| formula | space group | case | method | specific surface energy [J/m²] |
|---|---|---|---|---|
| ordered Hf$_{0.5}$Ti$_{0.5}$N | R-3m | (11-20)-oriented surface, film thickness 4.6 Å | DFT (r2SCAN) | 3.07 |
| SrZr$_{3}$N$_{4}$ | R-3m | (01-15)-oriented surface | DFT (r2SCAN) | 1.44 |